When K4AuBrCl2 in P2/m is calculated with HSE06, the calculated energy band gap is 3.7 eV. When Br₆PbPd(011) in C2/c, no. 15 is calculated with r²SCAN, the valence band maximum below the vacuum level is 6.8 eV.